HSE predicts that Ba$_2$Mg$_2$(PO$_4$)$_2$(SeO$_3$) in P2$_1$/c has a calculated minimum direct band gap of 6.39 eV.
HSE predicts that CaTiWO$_6$ in P-31c has a calculated minimum direct band gap of 4.94 eV, a calculated band gap in the presence of spin-orbit coupling of 4.81 eV and a calculated min. direct gap (incl. SOC) of 4.84 eV.
HSE gives Na$_3$LiNiTeO$_6$ in C2 a calculated minimum direct band gap of 4.10 eV and a calculated band gap in the presence of spin-orbit coupling of 4.05 eV.
r²SCAN predicts that LiBH4 in Pnma has a calculated minimum direct band gap of 7.59 eV.